DFT results

RbPbNb3WO12 in No. 160 / r2SCAN / unit-cell volume (hexagonal axes) 756.0 Å³ / number of formula units Z 3
ScNb2Si2 in P4/mbm / PET-MAD-S 1.6 (machine-learned potential) / volume of the conventional unit cell (Z = 2) 164.7 Å³ / volume per atom 16.47 Å³
Ti3HfCN3 in I4mm / MACE-MPA-0 (machine-learned potential) / volume of the conventional unit cell 164.6 Å³ / number of atoms in the cell 16 / volume per atom 10.29 Å³
Fr2NaAlCl6 in No. 225 / r2SCAN / volume of the unit cell (Z = 4) 1123 Å³
Al2PSb in P-4m2 / PBE / conventional cell volume 100.8 Å³ / number of formula units Z 1
Ga2SbAs in No. 8 / PET-OMat-S (machine-learned potential) / conventional cell volume (16 atoms) 430.0 Å³ / volume per atom 26.88 Å³
red bronze KMo3O9 in C2/m / r2SCAN+D4 / volume of the unit cell 699.4 Å³ / number of atoms in the cell 52
TiTaCo3Cu in No. 160 / r2SCAN+rVV10 / unit-cell volume (hexagonal axes, 18 atoms) 220.6 Å³
KBeSb in No. 194 / PBEsol / unit cell volume (6 atoms) 161.6 Å³
SmHoS2Br2 in No. 25 / r2SCAN+rVV10 / unit cell volume 177.0 Å³ / number of atoms in the cell 6
SnCSi in No. 164 / r2SCAN / unit cell volume 104.5 Å³ / number of formula units Z 2 / volume per atom 17.42 Å³
In2Ga3P2Sb3 in Imm2 / r2SCAN / unit cell volume (20 atoms) 546.2 Å³
CuBiTe2 in R3m / PET-MAD-S 1.6 (machine-learned potential) / unit-cell volume (hexagonal axes) 396.7 Å³ / number of atoms in the cell 12
TaW6 in R-3m / PBEsol / unit cell volume (hexagonal axes) 334.0 Å³ / number of formula units Z 3 / volume per atom 15.90 Å³
CaMgLaAg in P4mm / BEEF-vdW / conventional cell volume 118.1 Å³ / number of formula units Z 1
Si5C3Sn2 in No. 44 / OFR2 / cell volume 316.0 Å³ / number of atoms in the cell 20
K2GeAs2 in No. 72 / r2SCAN / unit cell volume (Z = 4) 617.5 Å³ / volume per atom 30.88 Å³
Mg2Zn3STe4 in R3m / PBEsol / volume of the conventional unit cell (hexagonal axes) 842.9 Å³ / number of formula units Z 3
MgScCuSn in No. 216 / AM05 / cell volume (Z = 4) 300.7 Å³
Fe5Al2 in No. 166 / PET-OMat-S (machine-learned potential) / unit cell volume (hexagonal axes) 250.8 Å³ / number of atoms in the cell 21
Rh3In in No. 194 / HSE06 / cell volume (8 atoms) 119.4 Å³
PtRuGeSi in Pm / PBEsol / conventional cell volume 117.1 Å³ / number of formula units Z 2
Al2SbAs in P4/mmm / HSE06 / unit-cell volume 83.16 Å³ / number of formula units Z 1
lithium aluminum disulfide (LiAlS2) in No. 166 / r2SCAN / unit-cell volume (hexagonal axes) 190.8 Å³ / number of formula units Z 3 / volume per atom 15.90 Å³
CdPbC4N4S4 in No. 5 / r2SCAN (remark: doubtful: it relaxed to a cell whose proportions differ from the given one's by over 8%) / unit cell volume 566.7 Å³ / number of formula units Z 2
Mg2ZrSnO6 in No. 123 / MACE-MPA-0 (machine-learned potential) / volume of the conventional unit cell 136.2 Å³ / number of formula units Z 1
RbSn2Br5 in No. 140 / RPBE / unit-cell volume 1326 Å³ / number of atoms in the cell 32
RbLiHgTe2 in No. 119 / HSE06 / unit-cell volume 327.0 Å³ / number of atoms in the cell 10
Ga3Pt2 in No. 164 / rSCAN / cell volume (5 atoms) 81.88 Å³ / volume per atom 16.38 Å³
ZrAuZn4 in No. 191 / PBEsol / conventional cell volume (Z = 1) 93.77 Å³
Ni2Al in I4/mcm / MACE-MPA-0 (machine-learned potential) / cell volume V 147.5 Å³ / number of atoms in the cell 12
double perovskite K2NaAlH6 / r2SCAN / unit cell volume 515.6 Å³ / number of formula units Z 4